When CrB-type VB (space group Cmcm) is calculated with r²SCAN+SOC (remark: The undoped crystal's own electrons and holes change the coefficient by 10 μV/K or more up to 10²¹ per cm³ at 300 K, up to 10²¹ at 600 K and up to 10²¹ at 900 K, and the second set's often at heavier doping and lower temperature too. Those values, of which some even have their sign reversed, hang on the overlap, and on giving electrons and holes the same relaxation time. r2SCAN can close a real gap. HSE06 gives these bands no gap), the intrinsic S at 300 K is -19 μV K⁻¹, the intrinsic S at 600 K is -31 μV K⁻¹ and the intrinsic S at 900 K is -38 μV K⁻¹. When antimony telluride (space group P-3m1) is calculated with r²SCAN+SOC (remark: The undoped crystal's own electrons and holes change the coefficient by 10 μV/K or more up to 10¹⁸ per cm³ at 300 K, up to 10¹⁹ at 600 K and up to 10²⁰ at 900 K, and the second set's often at heavier doping and lower temperature too. Those values hang on the gap, and on giving electrons and holes the same relaxation time. r2SCAN usually makes a gap too narrow. HSE06 gives these bands a gap of 0.16 eV), the Sa (undoped, 300 K) is -38 μV K⁻¹, the Sa (undoped, 600 K) is -34 μV K⁻¹, the Sa (undoped, 900 K) is -25 μV K⁻¹, the intrinsic c-axis thermopower at 300 K is 204 μV K⁻¹, the intrinsic c-axis thermopower at 600 K is 228 μV K⁻¹ and the intrinsic c-axis thermopower at 900 K is 163 μV K⁻¹. We ran r²SCAN+SOC on Nd2Pt2O7 (space group Fd-3m) (remark: The undoped crystal's own electrons and holes change the coefficient by 10 μV/K or more up to 10¹⁸ per cm³ at 900 K, and the second set's often at heavier doping and lower temperature too. Those values hang on the gap, and on giving electrons and holes the same relaxation time. r2SCAN usually makes a gap too narrow. In the DFT code and without spin-orbit coupling, HSE06 gives these bands a gap of 2.67 eV; The holes are so heavy that they may hop rather than move in bands, which the calculation assumes) and found that its intrinsic S at 900 K is -617 μV K⁻¹. We ran r²SCAN+SOC on Zr3Pt4Sb4 (space group I-42m) (remark: The undoped crystal's own electrons and holes change the coefficient by 10 μV/K or more up to 10¹⁸ per cm³ at 900 K, and the second set's often at heavier doping and lower temperature too. Those values hang on the gap, and on giving electrons and holes the same relaxation time. HSE06 gives these bands a gap of 1.31 eV) and found that its intrinsic S at 600 K is 87 μV K⁻¹ and its intrinsic S at 900 K is 5 μV K⁻¹. We ran r²SCAN+SOC on CuSnAsS4 (space group Imma) (remark: The undoped crystal's own electrons and holes change the coefficient by 10 μV/K or more up to 10¹⁸ per cm³ at 300 K, up to 10¹⁹ at 600 K and up to 10²⁰ at 900 K, and the second set's often at heavier doping and lower temperature too. Those values, of which some even have their sign reversed, hang on the gap, and on giving electrons and holes the same relaxation time. r2SCAN usually makes a gap too narrow. HSE06 gives these bands a gap of 0.66 eV) and found that its intrinsic S at 300 K is -165 μV K⁻¹, its intrinsic S at 600 K is -93 μV K⁻¹ and its intrinsic S at 900 K is -90 μV K⁻¹. When Mg2TiTa2N6 (space group C2/m) is calculated with r²SCAN+SOC (remark: The undoped crystal's own electrons and holes change the coefficient by 10 μV/K or more up to 10¹⁸ per cm³ at 900 K, and the second set's often at heavier doping and lower temperature too. Those values hang on the gap, and on giving electrons and holes the same relaxation time. r2SCAN usually makes a gap too narrow. HSE06 gives these bands a gap of 1.65 eV), the intrinsic S at 600 K is 18 μV K⁻¹ and the intrinsic S at 900 K is -6 μV K⁻¹. When AuGe2S2 (space group C2/m) is calculated with HSE06+SOC, the intrinsic Seebeck coefficient along the direction of highest electrical conductivity at 300 K is 16 μV K⁻¹, the intrinsic Seebeck coefficient along the direction of highest electrical conductivity at 600 K is 21 μV K⁻¹, the intrinsic Seebeck coefficient along the direction of highest electrical conductivity at 900 K is 22 μV K⁻¹, the thermoelectric power of the undoped crystal along its second-best conducting axis at 300 K is 13 μV K⁻¹, the thermoelectric power of the undoped crystal along its second-best conducting axis at 600 K is 21 μV K⁻¹ and the thermoelectric power of the undoped crystal along its second-best conducting axis at 900 K is 21 μV K⁻¹. We ran HSE06+SOC on Cd2Ge2As3P (space group C2) and found that its intrinsic S at 600 K is -470 μV K⁻¹ and its intrinsic S at 900 K is -321 μV K⁻¹.